First-principles data

Formula, Space group, Method, Result
Zn₂SiO₄, I4̄2d, r2SCAN meta-GGA, shear modulus 47 GPa; Young's modulus 127 GPa
CoBe₂, Fd3̄m, r2SCAN meta-GGA, shear modulus 150 GPa; Young's modulus 346 GPa
CaLaMg₂Ni, P4/mmm, r2SCAN meta-GGA, shear modulus 23.5 GPa; Young's modulus 59.0 GPa; Poisson ratio 0.26; density 3.47 g/cm³; hydrostatic bulk modulus 39.2 GPa; universal anisotropy index 0.87
HfCu₂Zn, P6₃/mmc, r2SCAN meta-GGA, shear modulus 62.1 GPa; Young's modulus 163 GPa; Poisson ratio 0.31; density 10.4 g/cm³; hydrostatic bulk modulus 143 GPa; universal anisotropy index 0.16
MgIr₅Al₄, P4/mmm, r2SCAN meta-GGA, shear modulus 135 GPa; Young's modulus 337 GPa; Poisson ratio 0.25; density 13.3 g/cm³; hydrostatic bulk modulus 225 GPa; universal anisotropy index 0.01
Ni₃AuN, Pm3̄m, r2SCAN meta-GGA, shear modulus 70.9 GPa; Young's modulus 192 GPa; Poisson ratio 0.36; density 11.7 g/cm³; hydrostatic bulk modulus 223 GPa; universal anisotropy index 0.16
SrY3(BO3)4, R32, r2SCAN meta-GGA, shear modulus 30.5 GPa; Young's modulus 84.1 GPa; Poisson ratio 0.38; density 3.79 g/cm³; hydrostatic bulk modulus 109 GPa; universal anisotropy index 4.1
YMnRh₂, Fm3̄m, r2SCAN meta-GGA, shear modulus 53.7 GPa; Young's modulus 142 GPa; Poisson ratio 0.32; density 8.58 g/cm³; hydrostatic bulk modulus 135 GPa; universal anisotropy index 0.01
Ti₈MnGe₂, Immm, r2SCAN meta-GGA, shear modulus 64.3 GPa; Young's modulus 164 GPa; Poisson ratio 0.28; density 5.53 g/cm³; hydrostatic bulk modulus 123 GPa; universal anisotropy index 0.17
CuC6H8O4·2H2O, P-1, r²SCAN+rVV10, shear modulus 15.2 GPa; Young's modulus 39.6 GPa; Poisson ratio 0.31; density 2.05 g/cm³; hydrostatic bulk modulus 21.2 GPa; universal anisotropy index 9.2
Ir₂HfIn, I4/mmm, r2SCAN meta-GGA, shear modulus 106 GPa; Young's modulus 274 GPa
Tb₂O₂Te, I4/mmm, r2SCAN meta-GGA, shear modulus 43.6 GPa; Young's modulus 112 GPa; Poisson ratio 0.29; density 8.20 g/cm³; hydrostatic bulk modulus 85.9 GPa; universal anisotropy index 1.5
Hf2PdPt, Amm2, r2SCAN meta-GGA, shear modulus 50.3 GPa; Young's modulus 138 GPa; Poisson ratio 0.37; density 14.7 g/cm³; hydrostatic bulk modulus 173 GPa; universal anisotropy index 3.1
Ag₂CdSiS₄, Pna2₁, r2SCAN meta-GGA, shear modulus 16 GPa; Young's modulus 44 GPa
Ca8Pt2In, C2/m, r2SCAN meta-GGA, shear modulus 10.9 GPa; Young's modulus 29.3 GPa; Poisson ratio 0.35; density 4.04 g/cm³; hydrostatic bulk modulus 32.8 GPa; universal anisotropy index 8.8
Ba₂LaAg₅S₆, C2/m, r2SCAN meta-GGA, shear modulus 22.8 GPa; Young's modulus 60.1 GPa; Poisson ratio 0.32; density 5.66 g/cm³; hydrostatic bulk modulus 53.4 GPa; universal anisotropy index 0.57
Y₂RhAg, P4/mmm, r2SCAN meta-GGA, shear modulus 28.6 GPa; Young's modulus 77.5 GPa; Poisson ratio 0.35; density 7.37 g/cm³; hydrostatic bulk modulus 88.0 GPa; universal anisotropy index 0.02
SrMnSi, P4/nmm, r2SCAN meta-GGA, shear modulus 36.4 GPa; Young's modulus 86.7 GPa; Poisson ratio 0.19; density 4.03 g/cm³; hydrostatic bulk modulus 46.1 GPa; universal anisotropy index 0.73
SrBiO₃, R3, r2SCAN meta-GGA, shear modulus 36.3 GPa; Young's modulus 96.6 GPa; Poisson ratio 0.33; density 6.97 g/cm³; hydrostatic bulk modulus 90.3 GPa; universal anisotropy index 0.39